Calculated properties

Formula & Space group & Method & E$_{form}$ [eV per atom] \\
\hline
Ag1 Cr1 Ni2 & P4/mmm & r2SCAN+rVV10 & 0.28 \\
Na3In2RhO6 & C2/m & r2SCAN & -1.70 \\